Simulation summary

r2SCAN gives tetragonal V5Si3 a conventional cell volume (32 atoms) of 410.6 Å³ and a volume per atom of 12.83 Å³.